First-principles data

DFT-r2SCAN run on BaSrPd2In2 [P-3m1] finished: volume-normalised absorption cross-section of a small spherical particle in water over 400–700 nm = 36 μm²/μm³, volume-normalised absorption cross-section of a small spherical particle in water over 700–1350 nm = 7.1 μm²/μm³